compound	space group	case	lab value	theory	remark	result
Mg2Hg2SSe3	P3m1	-3% biaxial strain in the (10-10) plane	-	PET-OMAD-S (machine-learned potential)	-	wavenumber of the lowest-lying optical phonon at the Brillouin zone centre (negative if imaginary) 15.76 cm-1
ZrNiCu4	F-43m	-	-	DFT (r2SCAN)	-	unscreened plasma frequency 2.68 eV; Fermi-surface rms average of v_F 3.71 ×10⁵ m/s; ρλ 27.2 ×10⁻¹⁶ Ω m²
Li8N2Te	I41md	-	-	r²SCAN with HSE06 band edges	-	E_C − E_F at the n-type dopability limit 1.29 eV
Mo2B(211)/cubic SrZrO3(100)	-	-	-	r²SCAN+rVV10 with HSE06 band edges	this method failed a lab check: a barrier's change between two metals on one substrate	E_c − E_F at the interface 1.47 eV; E_F − E_v at the interface 3.37 eV
Zn3CoAl8O16	P-4m2	temp. 600 K	-	r²SCAN+U	-	frequency ω at which the normalized cumulative κ_L of 100 nm grains reaches 50% 123 cm-1; frequency ω at which the normalized cumulative κ_L of 100 nm grains reaches 90% 414 cm-1
CoNiCu4Al4	Cm	under 4.5 GPa	-	DFT (PBEsol)	-	cell volume per atom 12.5 Å³ per atom
Au3AsS3	P-3m1	-	-	r²SCAN+rVV10	-	heat of formation -0.06 eV atom⁻¹
anti-ThCr2Si2-type Gd2BiO2	-	-2% (001) biaxial strain	-	PBEsol+SOC	-	magnetic moment 2.77 μB/atom
RhCuAl2	Cmme	-	-	r²SCAN+rVV10	-	heat of formation -0.74 eV atom⁻¹
c-BAs	-	under 12 GPa	BAs (cubic, F-43m) at ambient pressure: bulk modulus = 148 GPa	AFQMC	-	bulk modulus 191 GPa
Mg2Cu4Au3	C2/m	-	-	DFT (r2SCAN)	-	unscreened plasma frequency 7.11 eV; Fermi-surface rms average of v_F 10.2 ×10⁵ m/s; ρλ 10.3 ×10⁻¹⁶ Ω m²; minimum plasma frequency 6.28 eV; plasma frequency along the direction where it is highest 7.97 eV; ρ_0λ along the best axis 8.28 ×10⁻¹⁶ Ω m²
SnGe3O4	P1	+0.75% biaxial strain in the (001) plane	-	rVV10	-	wavenumber of the lowest-lying optical phonon at the Brillouin zone centre (negative if imaginary) 86.41 cm-1